Computed values

We ran Boltzmann equation in PET-MAD, on a structure that the potential relaxed and DFT didn't on AgHg2InSe4 in Cm (temperature: 300) and found that its average phonon broadening relative to mode frequency at 300 K from the BTE with a machine-learning force field is 15.34 %.